Computed values

We ran r²SCAN on FeMnZn₂ (P4mm, No. 99) and found that its unit cell volume (Z = 1) is 54.08 Å³ and its volume per atom is 13.52 Å³.